[SCAN] gray tin (elemental tin): cell volume V = 281.9 Å³, number of atoms in the cell = 8
[r²SCAN] TaNbC₂ (R3̄m): cell volume V (hexagonal axes) = 134.2 Å³, number of atoms in the cell = 12
[r2SCAN+U] Fr₃VOF₅ (I4mm): cell volume V = 441.2 Å³, number of formula units Z = 2, volume per atom = 22.06 Å³
[GGA-PBEsol] Sr₂IrRuFe₂Ge₄ (C222): cell volume V (20 atoms) = 359.7 Å³